CaLaAuSSe2 in Cmcm; GAM; formation energy per atom: -1.16 eV/atom
HfO$_{2}$-La$_{2}$O$_{3}$-Al$_{2}$O$_{3}$ glass (molar ratio 54:27:19); r2SCAN with HSE06's shift (remark: a learned potential made the glass); calculated Tauc optical gap: 5.575 eV; refractive index (633 nm): 1.987
InSb$_{2}$S$_{4}$F in C2/m; HSE06+SOC; Seebeck coefficient α at 900 K without doping: -619 μV/K
Sn$_{2}$PdMgBa in P4/nmm; r²SCAN; interband imaginary permittivity ε″ at 0.5 eV: 54; interband imaginary permittivity ε″ at 0.75 eV: 36; interband imaginary permittivity ε″ at 1 eV: 22; interband imaginary permittivity ε″ at 1.25 eV: 19; interband imaginary permittivity ε″ at 1.5 eV: 13; interband imaginary permittivity ε″ at 2 eV: 11
Cs2TaI2Br4 in I4/mmm; HSE; calculated band-gap energy: 0.90 eV
TaCr$_{2}$MnO$_{8}$ in Cmmm; r2SCAN+U; Θ$_{CW}$: 298 K
AlRbSiO$_{4}$ in P6$_{3}$; r2SCAN shifted to the HSE06 gap; direct optical absorption onset E$_{onset}$ at 1 μm⁻¹: 7.89 eV; calculated excess of the optical onset over the energy gap: 1.51 eV; direct optical absorption onset E$_{onset}$ at 10 μm⁻¹: 8.36 eV; direct optical absorption coefficient α at λ = 589 nm: 0.00 per μm; η$_{max}$ of an ideal 0.5 μm thick solar cell (direct transitions only): 0.0 %
Ni$_{2}$BiTe$_{2}$ in P6$_{3}$/mmc; r2SCAN+rVV10; DOS(E$_{F}$): 0.54 per eV per atom